Computed values

We ran r²SCAN on La2AgIn3 (Pmm2) and found that its calculated band gap is 0.00 eV. We ran LDA on C10H6As4O4 (Fmmm) and found that its calculated band gap is 0.00 eV.